Formula & Symmetry & Case & Theory & Result & experiment \\
\hline
F$_{3}$P & Ama2 & - & r2SCAN+D3(BJ) & lowest optical phonon frequency at Γ (imaginary shown as negative) 28.28 cm⁻¹ & - \\
Cl$_{2}$Cr$_{2}$SSe & Pmm2 & - & r2SCAN+rVV10 & shortest Cr–Cl distance 2.36 Å; shortest Cr–S distance 2.40 Å; shortest Cr–Se distance 2.48 Å & - \\
Be7B3 & Im-3m & (110) surface & r2SCAN & surface formation energy 0.88 J m⁻² & - \\
CuSbSeTe & R-3m & - & PET-OMat-S+D3(BJ) (machine-learned potential) & E$_{f}$ -0.08 eV atom⁻¹ & - \\
ordered Mg$_{0.75}$Zn$_{0.25}$Te & P-43m & +4.5% isotropic strain within the (111) plane & PBEsol & ΔE vs. the undeformed cell 26.19 meV per atom; avg. in-plane stress (+ = tension) 2.811 GPa & - \\
BBiS$_{4}$Sn & P2$_{1}$ & - & r2SCAN+rVV10 and r2SCAN & electron polaron coupling constant α 1.67; electron-polaron binding energy E$_{b}$ 34 meV; polaron mass for electrons 0.69 m_0; hole Fröhlich parameter α$_{h}$ 3.13; polaron binding energy for holes 66 meV; average LO phonon energy 20 meV & - \\
BiGaO$_{6}$Se & P-31c & T/K = 300 & r2SCAN & phononic part of the thermal conductivity for heat flow along the crystallographic a axis 5.4 W m⁻¹ K⁻¹; lattice thermal conductivity κ$_{l}$ in the b direction 5.4 W m⁻¹ K⁻¹; LTC along the c-axis 4.3 W m⁻¹ K⁻¹ & - \\
GaSSeTl & R3m & - & MGGAC & calculated smallest valence-to-conduction band gap at the same k-point 1.034 eV & - \\
wurtzite-stannite Cu$_{2}$GeHgS$_{4}$ & Pmn2$_{1}$ & - & HSE06+SOC & intrinsic S$_{aa}$(900 K) -455 μV K⁻¹; intrinsic b-axis thermopower at 900 K -475 μV K⁻¹; intrinsic Seebeck coefficient along the c axis at 900 K -508 μV K⁻¹ & - \\
Ta2CN & P4/mmm & - & r2SCAN, from the Fermi surface & mean plasma energy ħω_p 9.39 eV & - \\
Mg$_{2}$Ni & I4/mcm & - & r2SCAN & E$_{f}$ -0.12 eV atom⁻¹ & Mg2Ni (P6222): formation enthalpy -51.9 kJ/mol \\
F$_{6}$Li$_{2}$Te & P-31m & - & AM05 & lowest optical phonon frequency at Γ (imaginary shown as negative) 57.63 cm⁻¹ & - \\